DFT results

We ran DFT-PBEsol on Na3As in Fm-3m and found that its unit cell volume is 356.6 Å³ and its number of formula units Z is 4. When NaZnAs in P4/nmm is calculated with SevenNet-0 (machine-learned potential), the unit cell volume is 124.0 Å³, the number of formula units Z is 2 and the volume per atom is 20.67 Å³.